Calculated properties

HgInGaS4 (space group Aem2); PBEsol; cell volume V (28 atoms) 654.4 Å³
PdIn2Sn2 (space group I4mm); PBEsol; cell volume V 227.0 Å³; number of atoms in the cell 10
W4SSe7 (space group P3m1); GFN1-xTB (tight binding); volume of the conventional unit cell 223.0 Å³; number of atoms in the cell 12
HfSTe (space group F-43m); vdW-DF-cx; cell volume 1284 Å³; number of formula units Z 16
L12 CuAu3; EAM (force field); unit cell volume 62.84 Å³; number of formula units Z 1
SiSe2 (space group I-42d); PBEsol; volume of the unit cell 305.8 Å³; number of atoms in the cell 12
Cs3KCd2Pb2 (space group Pm); r²SCAN; unit-cell volume 366.8 Å³; number of formula units Z 1; volume per atom 45.85 Å³
KFeO3 (space group Fd-3m); r2SCAN+U; unit-cell volume 996.0 Å³; number of atoms in the cell 80
BaNi12B6 (space group R-3m); LDA; unit cell volume (hexagonal axes, 57 atoms) 566.0 Å³
Ta4IrRhCo2 (space group Amm2); PBEsol; unit cell volume (Z = 2) 238.3 Å³
MgNbFe2 (space group Fm-3m); r²SCAN (remark: doubtful); unit cell volume 243.1 Å³; number of formula units Z 4
ScTi2Al4 (space group I4/mmm); r²SCAN; unit cell volume 244.2 Å³; number of atoms in the cell 14
Sr4As4O5Se5 (space group C2); r²SCAN; unit cell volume (Z = 2) 816.1 Å³
Ca2PbCl6 (space group P-31m); HSE06+D3; unit cell volume 268.4 Å³; number of atoms in the cell 9; volume per atom 29.82 Å³
Au4AgSn3 (space group Pmm2); r²SCAN; conventional cell volume 177.7 Å³; number of atoms in the cell 8
Ba2In2SnN4 (space group C2/m); r²SCAN; cell volume (Z = 16) 3136 Å³
Ti3Al2 (space group I4/mmm); r²SCAN; unit cell volume 164.8 Å³; number of formula units Z 2
Ti2Ta2Co3RuAl8 (space group Fmm2); PBEsol; unit cell volume 936.6 Å³; number of formula units Z 4
Ta2CrWN2 (space group P4mm); HISS; unit cell volume (Z = 1) 68.94 Å³
Rb2Yb2Pt7 (space group R-3m); r²SCAN; cell volume V (hexagonal axes, 33 atoms) 747.8 Å³; volume per atom 22.66 Å³
BaIn2Sn6 (space group Immm); r²SCAN; unit cell volume 578.9 Å³; number of formula units Z 2; volume per atom 32.16 Å³
HfCo2 (space group Fd-3m); r²SCAN (remark: doubtful); unit cell volume 325.4 Å³; number of atoms in the cell 24
Au3Cu2 (space group R-3m); PET-OMAD-S (machine-learned potential); unit-cell volume (hexagonal axes, Z = 3) 225.2 Å³
BaPt4B4 (space group I4/m); PET-OMat-S (machine-learned potential); cell volume V 259.4 Å³; number of formula units Z 2